Calculated properties

| Crystal | Space group | Case | Method | Remark | Result |
|---|---|---|---|---|---|
| MoSb$_{4}$Ti | Cm, No. 8 | - | r²SCAN | - | Ti 3d PDOS at E$_{F}$ (states/eV/Ti atom) 0.32; Mo 4d PDOS at E$_{F}$ (states/eV/Mo atom) 0.20; Sb 5s PDOS at E$_{F}$ (states/eV/Sb atom) 0.006; Sb 5p PDOS at E$_{F}$ (states/eV/Sb atom) 0.055 |
| CsCl-type cobalt monosilicide | - | +2.25% shear strain between [001] and [110] | LDA | - | net magnetization 0.08 μB per atom |
| Rb3BaPu2O9 | Cm | - | r²SCAN | - | energy above the convex hull 52 meV/atom; cohesive energy per atom 4.91 eV/atom; mass density 6.39 g/cm³; formation enthalpy with spin-orbit coupling -2.560 eV/atom |
| La$_{2}$MoO$_{12}$Te$_{3}$ | Pnma, No. 62 | - | r²SCAN | - | number of electrons in occupied 5s states per Te atom 1.4; VBM-referenced center of mass of the occupied Te 5s partial DOS -7.87 eV; number of electrons in occupied 5p states per Te atom 1.9; VBM-referenced center of mass of the occupied Te 5p partial DOS -3.77 eV; number of electrons in occupied 2p states per O atom 4.8; VBM-referenced center of mass of the occupied O 2p partial DOS -2.15 eV |
| Co$_{2}$PtSc | P4/mmm, No. 123 | spins up-down-up-down | HISS | - | net magnetization 0.00 μB per atom |
| BaBr$_{6}$Tc | C2/m, No. 12 | - | r2SCAN+rVV10 | - | energy above the convex hull 37 meV/atom; cohesive energy per atom 3.50 eV/atom; mass density 4.84 g/cm³ |
| InVSe2 | Cm | - | r2SCAN+rVV10 | - | calculated VBM–CBM gap 0.18 eV |
| Cd2GeTe4 | I-42m | - | vdW-DF-cx | doubtful: it includes the strain energy of another functional's geometry | formation energy from the elements -0.16 eV/atom |